Simulation summary

formula; symmetry; functional; result
RuRhSb6 (ruthenium rhodium antimonide); C2/m; r²SCAN+rVV10; "Ru 4d electron count per atom (filled states) 7.7; occupied Ru 4d band center relative to the Fermi level -1.79 eV; Rh 4d electron count per atom (filled states) 8.5; occupied Rh 4d band center relative to the Fermi level -2.47 eV; Sb 5s electron count per atom (filled states) 1.7; occupied Sb 5s band center relative to the Fermi level -8.97 eV"
intermetallic Ba2ZnSn2; C2/m; r²SCAN; "Sn 5p electron count per atom (filled states) 3.8; occupied Sn 5p band center relative to the Fermi level -1.90 eV"
V17Mn3Si12; Amm2; r²SCAN; "V 3d electron count per atom (filled states) 4.1; occupied V 3d band center relative to the Fermi level -1.93 eV; Mn 3d electron count per atom (filled states) 5.9; occupied Mn 3d band center relative to the Fermi level -2.34 eV; Si 3p electron count per atom (filled states) 3.1; occupied Si 3p band center relative to the Fermi level -3.89 eV"
intermetallic BaFe2Ga9; P6/mmm; r²SCAN; "Ba 5p electron count per atom (filled states) 5.9; occupied Ba 5p band center relative to the Fermi level -13.96 eV; Fe 3d electron count per atom (filled states) 7.0; occupied Fe 3d band center relative to the Fermi level -2.06 eV; Ga 4s electron count per atom (filled states) 1.1; occupied Ga 4s band center relative to the Fermi level -6.20 eV"
intermetallic Ca14MgAl; Amm2; r²SCAN; "Al 3p electron count per atom (filled states) 3.7; occupied Al 3p band center relative to the Fermi level -1.10 eV"
Ag2BiV3S6 (silver bismuth vanadium sulfide); P-62m; r²SCAN; "V 3d electron count per atom (filled states) 3.9; occupied V 3d band center relative to the Fermi level -2.44 eV; S 3p electron count per atom (filled states) 4.5; occupied S 3p band center relative to the Fermi level -3.84 eV"
NaMgFe(SO4)3; R-3; r²SCAN+U; "Fe 3d electron count per atom (filled states) 5.6; centre of gravity of the occupied Fe 3d states with respect to the top of the valence band -6.13 eV; S 3p electron count per atom (filled states) 1.2; centre of gravity of the occupied S 3p states with respect to the top of the valence band -6.31 eV; O 2p electron count per atom (filled states) 5.0; centre of gravity of the occupied O 2p states with respect to the top of the valence band -3.07 eV"
C11H12O7S; P21/m; r²SCAN+rVV10; "S 3p electron count per atom (filled states) 2.7; centre of gravity of the occupied S 3p states with respect to the top of the valence band -3.88 eV"
NaSrLaH6; P3; r²SCAN; "La 5d electron count per atom (filled states) 2.0; centre of gravity of the occupied La 5d states with respect to the top of the valence band -1.11 eV; La 4f electron count per atom (filled states) 0.1; centre of gravity of the occupied La 4f states with respect to the top of the valence band -0.74 eV; H 1s electron count per atom (filled states) 1.4; centre of gravity of the occupied H 1s states with respect to the top of the valence band -1.05 eV"
ScFe4P12 (scandium iron phosphide); Im-3; r²SCAN; "Sc 3d electron count per atom (filled states) 1.8; occupied Sc 3d band center relative to the Fermi level -2.88 eV; Fe 3d electron count per atom (filled states) 7.1; occupied Fe 3d band center relative to the Fermi level -1.46 eV; P 3p electron count per atom (filled states) 3.4; occupied P 3p band center relative to the Fermi level -3.98 eV"
cubic perovskite rubidium trifluoromanganate; -; r²SCAN+U; "Rb 4p electron count per atom (filled states) 6.0; centre of gravity of the occupied Rb 4p states with respect to the top of the valence band -9.34 eV; Mn 3d electron count per atom (filled states) 5.2; centre of gravity of the occupied Mn 3d states with respect to the top of the valence band -1.52 eV; F 2p electron count per atom (filled states) 5.8; centre of gravity of the occupied F 2p states with respect to the top of the valence band -3.86 eV"
C10H8FNO2S; P-1; r²SCAN+rVV10; "N 2p electron count per atom (filled states) 3.5; centre of gravity of the occupied N 2p states with respect to the top of the valence band -2.60 eV; S 3p electron count per atom (filled states) 1.7; centre of gravity of the occupied S 3p states with respect to the top of the valence band -6.76 eV; F 2p electron count per atom (filled states) 5.3; centre of gravity of the occupied F 2p states with respect to the top of the valence band -5.17 eV"
GdCu2Ge2 (gadolinium copper germanide); I4/mmm; r²SCAN; "Ge 4s electron count per atom (filled states) 1.4; occupied Ge 4s band center relative to the Fermi level -9.33 eV; Ge 4p electron count per atom (filled states) 3.2; occupied Ge 4p band center relative to the Fermi level -3.52 eV"
LaMnInSe3 (lanthanum manganese indium selenide); Cmcm; r²SCAN+rVV10; "La 5d electron count per atom (filled states) 1.8; La 4f electron count per atom (filled states) 0.2; centre of gravity of the occupied La 4f states with respect to the top of the valence band -1.46 eV; Mn 3d electron count per atom (filled states) 5.3; centre of gravity of the occupied Mn 3d states with respect to the top of the valence band -2.99 eV; In 5s electron count per atom (filled states) 1.9"
Eu3TiO6; Cmc21; r²SCAN; "O 2p electron count per atom (filled states) 4.8; occupied O 2p band center relative to the Fermi level -3.84 eV"
intermetallic YPd3Au3; R-3; r²SCAN; "Y 4d electron count per atom (filled states) 2.0; occupied Y 4d band center relative to the Fermi level -3.34 eV; Pd 4d electron count per atom (filled states) 9.4; occupied Pd 4d band center relative to the Fermi level -2.52 eV; Au 5d electron count per atom (filled states) 9.7; occupied Au 5d band center relative to the Fermi level -4.47 eV"
Ba2GeSb4S10; P42/mbc; r²SCAN+rVV10; "Ba 5p electron count per atom (filled states) 6.0; centre of gravity of the occupied Ba 5p states with respect to the top of the valence band -12.34 eV; Ge 4s electron count per atom (filled states) 1.2; centre of gravity of the occupied Ge 4s states with respect to the top of the valence band -10.32 eV; Ge 4p electron count per atom (filled states) 2.2; Sb 5s electron count per atom (filled states) 1.8"
SmDyNCl3; C2/m; r²SCAN+rVV10; "Cl 3p electron count per atom (filled states) 5.4; centre of gravity of the occupied Cl 3p states with respect to the top of the valence band -3.48 eV"
Pt2RhGe (platinum rhodium germanide); Fmmm; r²SCAN; "Ge 4p electron count per atom (filled states) 2.6; occupied Ge 4p band center relative to the Fermi level -5.27 eV"
ordered Cu3Ta0.5Nb0.5Te4; P-4m2; r²SCAN+rVV10; "Te 5s electron count per atom (filled states) 1.8; centre of gravity of the occupied Te 5s states with respect to the top of the valence band -11.35 eV; Te 5p electron count per atom (filled states) 4.4; centre of gravity of the occupied Te 5p states with respect to the top of the valence band -2.97 eV"
LaTiOSe2; C2/m; r²SCAN; "O 2p electron count per atom (filled states) 4.8; centre of gravity of the occupied O 2p states with respect to the top of the valence band -4.81 eV; Se 4p electron count per atom (filled states) 4.6; centre of gravity of the occupied Se 4p states with respect to the top of the valence band -3.33 eV"
intermetallic Y3TiPd12; P4/mmm; r²SCAN; "Y 4d electron count per atom (filled states) 2.0; occupied Y 4d band center relative to the Fermi level -2.80 eV; Ti 3d electron count per atom (filled states) 2.6; occupied Ti 3d band center relative to the Fermi level -2.50 eV; Pd 4d electron count per atom (filled states) 9.3; occupied Pd 4d band center relative to the Fermi level -2.72 eV"
WO(P2O7); C2/m; r²SCAN+rVV10; "W 5d electron count per atom (filled states) 3.1; centre of gravity of the occupied W 5d states with respect to the top of the valence band -4.84 eV; P 3p electron count per atom (filled states) 1.1; centre of gravity of the occupied P 3p states with respect to the top of the valence band -5.86 eV; O 2p electron count per atom (filled states) 4.9; centre of gravity of the occupied O 2p states with respect to the top of the valence band -3.28 eV"
intermetallic Y2Ni7; P63/mmc; r²SCAN; "Y 4d electron count per atom (filled states) 2.3; occupied Y 4d band center relative to the Fermi level -2.70 eV; Ni 3d electron count per atom (filled states) 8.8; occupied Ni 3d band center relative to the Fermi level -1.96 eV"